| Compound | Space group | Method | Bulk modulus K at the HSE06 level [GPa] | G_HSE06 [GPa] | Modulus of elasticity (HSE06) [GPa] |
|---|---|---|---|---|---|
| GeHf3O8 | I-42m | HSE06 | 228 | 50 | 140 |